Computed values

| Compound | Symmetry | Theory | Result |
|---|---|---|---|
| Ag1 Ba8 Rh2 | C2/m | r²SCAN | cell volume V 1007 Å³; number of atoms in the cell 22 |
| B2 Ge1 Se5 | P4_2/mcm | r²SCAN+rVV10 | unit-cell volume 777.9 Å³; number of formula units Z 4 |
| Al6 As1 P2 Sb3 | Cm | SevenNet-l3i5 (machine-learned potential) | unit cell volume 620.2 Å³; number of atoms in the cell 24 |
| Fe1 Te1 | I-4m2 | r²SCAN+rVV10 | unit cell volume (Z = 2) 110.3 Å³ |
| Ba4 Cl10 Sn1 | I4/m | GGA-PBEsol | unit-cell volume 910.6 Å³; number of atoms in the cell 30 |
| Li1 Nb5 O8 | P2_1/c | r²SCAN | unit cell volume (Z = 4) 749.8 Å³; volume per atom 13.39 Å³ |
| Mg2Cd3ZnSe6 | C222 | DFT-LDA | unit-cell volume (Z = 2) 623.4 Å³ |
| FeCoNi4 | P21/m | EAM (force field) | volume of the conventional unit cell 132.6 Å³; number of formula units Z 2; volume per atom 11.05 Å³ |
| Tl8Al | I4/mmm | GGA-PBEsol | unit cell volume 494.9 Å³; number of formula units Z 2 |
| Co2 Mn1 | P-3m1 | DFT-LDA | cell volume 29.32 Å³; number of formula units Z 1 |
| Mn1 O3 Sc1 | R-3c | GGA-PBE | cell volume V (hexagonal axes, 30 atoms) 321.2 Å³ |
| Bi1 O3 Rh1 | Pnma | r²SCAN | unit cell volume (Z = 4) 243.4 Å³ |